As16O41 (space group C2) / DFT-r2SCAN / magnetic moment per formula unit: 0.00 μB
CrPt₃Cu₂ (space group Cmmm) / DFT-r2SCAN / total magnetic moment per formula unit: 0.00 μB
Cs3TaO3(O2) (space group Pnma) / r2SCAN+rVV10 / total magnetic moment: 0.00 μB/formula unit
VCu (space group Pbcm) / DFT-PBEsol / total spin moment: 0.00 μB per formula unit
CrFeCoSi (space group F-43m) / DFT-r2SCAN (remark: doubtful) / total spin moment: 3.00 μB per formula unit
MnRuCo₂Ge₂ (space group P3̄m1) / revPBE (remark: another spin order may be lower) / magnetic moment per formula unit: 5.09 μB
Ca₂PbMnO₆ (space group I4/m) / DFT-PBEsol (remark: another spin order may be lower) / magnetic moment per formula unit: 3.0 μB
CdS₂O₆F₂ (space group P3̄) / r2SCAN+rVV10 / total magnetic moment: 0.00 μB per formula unit
ThIr₃B₂ (space group P6/mmm) / DFT-r2SCAN / magnetic moment: 0.21 μB per formula unit
PbZrS3 (space group Pnma) / HSE06+D3 / magnetic moment: 0.00 μB/formula unit
MnFe₇ (space group Fm3̄m) / DFT (LDA) / magnetic moment per formula unit: 0.00 μB
Sc₃Hf₂Pt₂Cu₃Sn₅ (space group C2) / DFT-r2SCAN / magnetic moment per formula unit: 0.00 μB